Simulation summary

Q: What does WC give for Te (R-3) (remark: doubtful: it relaxed to a cell whose proportions differ from the given one's by over 8%)?
A: The minimum optical phonon frequency ω_min at the Γ point (imaginary modes negative) is 67.35 cm^-1.

Q: What does r²SCAN give for LaNiPdGa2 (P4/nmm)?
A: The partial DOS of La 5d states at EF per eV and La atom is 0.98, the partial DOS of La 4f states at EF per eV and La atom is 0.11, the partial DOS of Ni 3d states at EF per eV and Ni atom is 0.57, the partial DOS of Pd 4d states at EF per eV and Pd atom is 0.52, the partial DOS of Ga 4s states at EF per eV and Ga atom is 0.059 and the partial DOS of Ga 4p states at EF per eV and Ga atom is 0.77.

Task: estimate the r²SCAN result for Pd6Pt2Bi (C2/m).
Answer: elastic constant C11 210 GPa, elastic constant C12 163 GPa, elastic constant C13 171 GPa, elastic constant C22 212 GPa, elastic constant C23 159 GPa and elastic constant C33 203 GPa

Task: estimate the r²SCAN result for Sc2OsCd (Fm-3m).
Answer: bulk modulus B0 124 GPa

Q: What does r²SCAN give for the (10-11) surface of terbium scandium selenide TbScSe2 (P-3m1)?
A: The WF is 3.41 eV.

Task: estimate the GGA-PBEsol result for the (100) surface of beryllium silver tin telluride BeAg2SnTe4 (I-42m) (15.1 Å film).
Answer: surface energy σ 0.47 J m-2

Q: What does r²SCAN give for the H interstitial adjacent to the H interstitial in gallium nitride GaN?
A: The (0/+2) thermodynamic transition level above the valence band edge is 1.19 eV.

Q: What does r²SCAN give for amorphous Fe67Si20Hf13 (remark: a learned potential made the glass)?
A: The mass density (ρ) is 8.407 g/cm³, the mean coordination number ⟨r⟩ is 12.345, the average bond length is 2.644 angstrom and the formation energy relative to the pure elements is -0.135 eV atom⁻¹.